[r2SCAN meta-GGA] BaCa3Pt in Pm-3m, #221 (remark: metallic, and in good metals electrons carry most of the heat): bulk over shear modulus = 2.00, longitudinal sound speed = 3.46 km/s, transverse sound speed = 1.89 km/s, mean sound speed = 2.11 km/s, Debye temperature = 187 K, minimum lattice thermal conductivity = 0.36 W/(m K)